DFT results

Task: estimate the DFT (r2SCAN) result for AlGa₂CuY (I4̄m2, No. 119).
Answer: unscreened plasma frequency 4.38 eV, root mean square (RMS) electron velocity on the Fermi surface 8.37 ×10⁵ m/s, bulk resistivity × electron mean free path 22.7 ×10⁻¹⁶ Ω m², min. plasma freq. 3.25 eV, ħω_p (max) 4.84 eV and figure of merit ρλ along the optimal transport axis 19.5 ×10⁻¹⁶ Ω m²

Task: estimate the DFT (r2SCAN) result for GaCoNb (P6̄2m, No. 189).
Answer: unscreened plasma frequency 0.62 eV, root mean square (RMS) electron velocity on the Fermi surface 2.16 ×10⁵ m/s, bulk resistivity × electron mean free path 298 ×10⁻¹⁶ Ω m², min. plasma freq. 0.57 eV, ħω_p (max) 0.64 eV and figure of merit ρλ along the optimal transport axis 278 ×10⁻¹⁶ Ω m²

Q: What does DFT (r2SCAN) give for Al₂Rh₅As (Pbam, No. 55)?
A: The unscreened plasma frequency is 2.54 eV, the root mean square (RMS) electron velocity on the Fermi surface is 2.11 ×10⁵ m/s, the bulk resistivity × electron mean free path is 17.7 ×10⁻¹⁶ Ω m², the min. plasma freq. is 2.28 eV, the ħω_p (max) is 2.89 eV and the figure of merit ρλ along the optimal transport axis is 14.1 ×10⁻¹⁶ Ω m².

Task: estimate the DFT (r2SCAN) result for Tb2Al3Si2 (C2/m).
Answer: unscreened plasma frequency 4.25 eV, root mean square (RMS) electron velocity on the Fermi surface 6.99 ×10⁵ m/s, bulk resistivity × electron mean free path 20.1 ×10⁻¹⁶ Ω m², min. plasma freq. 3.82 eV, ħω_p (max) 4.54 eV and figure of merit ρλ along the optimal transport axis 18.2 ×10⁻¹⁶ Ω m²

Task: estimate the DFT (r2SCAN) result for Zr2FeRh (P4/mmm).
Answer: unscreened plasma frequency 4.42 eV, root mean square (RMS) electron velocity on the Fermi surface 4.50 ×10⁵ m/s, bulk resistivity × electron mean free path 11.9 ×10⁻¹⁶ Ω m², min. plasma freq. 4.13 eV, ħω_p (max) 4.95 eV and figure of merit ρλ along the optimal transport axis 9.59 ×10⁻¹⁶ Ω m²

Q: What does DFT (r2SCAN) give for V4Sn2CN (P-3m1)?
A: The unscreened plasma frequency is 3.52 eV, the root mean square (RMS) electron velocity on the Fermi surface is 3.58 ×10⁵ m/s, the bulk resistivity × electron mean free path is 15.8 ×10⁻¹⁶ Ω m², the min. plasma freq. is 2.29 eV, the ħω_p (max) is 3.99 eV and the figure of merit ρλ along the optimal transport axis is 11.9 ×10⁻¹⁶ Ω m².

Task: estimate the DFT (r2SCAN) result for InNi₆Sc₁₂ (Im3̄, No. 204).
Answer: unscreened plasma frequency 1.65 eV, root mean square (RMS) electron velocity on the Fermi surface 1.55 ×10⁵ m/s, bulk resistivity × electron mean free path 31.2 ×10⁻¹⁶ Ω m² and transport spin polarization -4 %

Task: estimate the DFT (r2SCAN) result for Nb₂Ti₃Ge₄ (Pnma, No. 62).
Answer: unscreened plasma frequency 1.57 eV, root mean square (RMS) electron velocity on the Fermi surface 2.31 ×10⁵ m/s, bulk resistivity × electron mean free path 49.8 ×10⁻¹⁶ Ω m², min. plasma freq. 1.52 eV, ħω_p (max) 1.63 eV and figure of merit ρλ along the optimal transport axis 45.6 ×10⁻¹⁶ Ω m²